Computed values

* wakefieldite (VYO₄): r2SCAN volume of the conventional unit cell 320.2 Å³, number of atoms in the cell 24
* triclinic Sr₃C₁₄O₃ in P1̄: r2SCAN+rVV10 volume of the conventional unit cell 912.8 Å³, number of formula units Z 4, volume per atom 11.41 Å³
* TlY(SO4)2 in P-3m1: r2SCAN volume of the conventional unit cell 205.6 Å³, number of formula units Z 1
* Fe2GeO4 in Fd-3m: r2SCAN+U volume of the conventional unit cell 600.3 Å³, number of formula units Z 8
* tetragonal ThBC in I4₁/amd: r2SCAN volume of the conventional unit cell 353.8 Å³, number of formula units Z 8
* triclinic La₁₆O₂₅ in P1: r2SCAN volume of the conventional unit cell (Z = 1) 741.3 Å³, volume per atom 18.08 Å³
* Y2AlN3 in P-3m1: PBE+rVV10L volume of the conventional unit cell 75.25 Å³, number of atoms in the cell 6
* orthorhombic MgF₂ in Pnma: PBE volume of the conventional unit cell (12 atoms) 149.2 Å³
* orthorhombic GaScN₂ in Pna2₁: PBE volume of the conventional unit cell 209.0 Å³, number of formula units Z 4
* cubic CoRbCs₂Cl₆ in Fm3̄m: r2SCAN+U+rVV10 volume of the conventional unit cell 1186 Å³, number of atoms in the cell 40
* hexagonal AgCaP in P6₃/mmc: r2SCAN volume of the conventional unit cell (Z = 2) 125.0 Å³
* tetragonal ZnK₂O₂ in I4/mmm: r2SCAN volume of the conventional unit cell 199.9 Å³, number of atoms in the cell 10
* orthorhombic Ti₂N₂BrCl in Pmm2: r2SCAN+D3 volume of the conventional unit cell (6 atoms) 104.2 Å³, volume per atom 17.36 Å³
* TaAu5 in C2/m: PBEsol volume of the conventional unit cell (12 atoms) 205.3 Å³
* tetragonal Ga₂Ir₄Ca₄SiGe in I4mm: r2SCAN volume of the conventional unit cell (24 atoms) 492.0 Å³
* Sn2VO4F in P21/c: r2SCAN+rVV10 volume of the conventional unit cell 426.6 Å³, number of formula units Z 4
* spinel Cr₂CdO₄ in Fd3̄m: vdW-DF3-opt2 volume of the conventional unit cell (56 atoms) 637.3 Å³
* tetragonal IF₅ in I4: r2SCAN+rVV10 volume of the conventional unit cell (12 atoms) 173.3 Å³
* hexagonal TlNiCe in P6̄2m: r2SCAN volume of the conventional unit cell (9 atoms) 195.8 Å³
* T′-CuLa₂O₄: PET-MAD-S 1.6 (machine-learned potential) volume of the conventional unit cell (Z = 2) 198.9 Å³
* tetragonal CdHg₂MgTe₄ in I4̄: HSE06 volume of the conventional unit cell 558.9 Å³, number of formula units Z 2, volume per atom 34.93 Å³
* Nb2C in P-3m1: PET-OMat-S (machine-learned potential) volume of the conventional unit cell (3 atoms) 42.91 Å³, volume per atom 14.30 Å³
* hexagonal ZrTe in P6̄m2: r2SCAN volume of the conventional unit cell (2 atoms) 48.55 Å³
* monoclinic In₂O₃ in C2/m: PBEsol volume of the conventional unit cell 264.6 Å³, number of atoms in the cell 20
* Ti2Br in R-3m: HSE06+D3 volume of the conventional unit cell (hexagonal axes) 325.8 Å³, number of formula units Z 6, volume per atom 18.10 Å³
* monoclinic Ga₂ScY₃Se₆ in Cm: PBEsol volume of the conventional unit cell 554.8 Å³, number of formula units Z 2
* Pd5CdP in P4/mmm: r2SCAN volume of the conventional unit cell (Z = 1) 108.4 Å³
* monoclinic Sn₃VS₂Se₆ in P2/m: rev-vdW-DF2 volume of the conventional unit cell 287.2 Å³, number of formula units Z 1, volume per atom 23.93 Å³
* orthorhombic Ta₂KS₄ in Pmm2: r2SCAN+rVV10 volume of the conventional unit cell (7 atoms) 154.3 Å³, volume per atom 22.05 Å³
* orthorhombic Cs₄Br₃I in Cmmm: PET-MAD-S 1.6 (machine-learned potential) volume of the conventional unit cell 820.4 Å³, number of formula units Z 2, volume per atom 51.28 Å³
* orthorhombic Ti₂TaZrSi₄ in Pmm2: PBEsol volume of the conventional unit cell (Z = 1) 123.8 Å³
* orthorhombic BiAgSBr₂ in Cmcm: PBEsol volume of the conventional unit cell 502.6 Å³, number of formula units Z 4, volume per atom 25.13 Å³